formula	space group	method	result
TaRhSn	F-43m	r2SCAN	mean force-constant self-term for Ta 215 N/m; mean force-constant self-term for Rh 238 N/m; mean force-constant self-term for Sn 196 N/m
orthorhombic V4SiTe4	Pbam, orthorhombic	r2SCAN+rVV10	mean force-constant self-term for V 193 N/m; mean force-constant self-term for Si 320 N/m; mean force-constant self-term for Te 104 N/m